{"formula": "CuAl(112̄) grown on HfSiO₄(101)", "xc": "r²SCAN+rVV10", "remark": "this method failed a lab check: work of separation", "work of separation [J/m²]": 1.56}